KLaTi2O6 (Pmm2) | DFT (PBEsol) | cell volume (10 atoms) 117.9 Å³
Ni2Cu2InSn (P-6m2) | PET-OMat-S (machine-learned potential) | unit-cell volume (6 atoms) 87.93 Å³
La3RuSb (Pm-3m) | MACE-MPA-0 (machine-learned potential) | volume of the unit cell (5 atoms) 159.6 Å³
PdPtAs4 (P21/c) | r²SCAN+rVV10 | unit-cell volume (Z = 2) 215.6 Å³
zirconium triselenide (ZrSe3) (Cmcm) | GFN1-xTB (tight binding) | unit cell volume (Z = 4) 353.7 Å³
ZrHfN2 (P4/mmm) | DFT (PBEsol) | cell volume V 46.38 Å³ | number of formula units Z 1 | volume per atom 11.60 Å³
CsLiHgTe2 (I-4m2) | AM05 | unit-cell volume 333.5 Å³ | number of atoms in the cell 10
HfGa8C7 (R-3m) | r2SCAN meta-GGA | unit-cell volume (hexagonal axes) 589.4 Å³ | number of formula units Z 3 | volume per atom 12.28 Å³
MgHgTe2 (I-42d) | SCAN | volume of the conventional unit cell (16 atoms) 541.5 Å³
BaSrGe6 (P-6m2) | r2SCAN meta-GGA | unit-cell volume 199.3 Å³ | number of atoms in the cell 8
CsRbClI (R3m) | DFT (PBE) | volume of the unit cell (hexagonal axes) 577.5 Å³ | number of formula units Z 3 | volume per atom 48.12 Å³
iron diindium tetraselenide (FeIn2Se4) (I-42m) | r²SCAN+rVV10 | conventional cell volume 380.7 Å³ | number of atoms in the cell 14 | volume per atom 27.19 Å³